Simulation summary

Task: estimate the r2SCAN+SOC result for n-type conduction in Ag4ZrSe4 (space group I-42m, no. 121).
Answer: max. power factor/τ (T = 300 K) 2.4 ×10¹⁰ W/(m K² s), max. power factor/τ (T = 600 K) 6.5 ×10¹⁰ W/(m K² s) and max. power factor/τ (T = 900 K) 12 ×10¹⁰ W/(m K² s)

Task: estimate the HSE06 hybrid DFT result for Y3S2 (space group R-3c, no. 167).
Answer: largest absolute integrated magnetization in any Y atomic sphere 0.11 μB

Q: What does r2SCAN meta-GGA give for Nb2GaC (space group R3m, no. 160)?
A: The volume per atom is 14 Å3/atom.

Q: What does r2SCAN meta-GGA give for Lu2O2S (space group P-3m1)?
A: The Lu RMS displacement per axis at 0 K is 0.029 angstrom, the O RMS displacement per axis at 0 K is 0.052 angstrom and the S RMS displacement per axis at 0 K is 0.047 angstrom.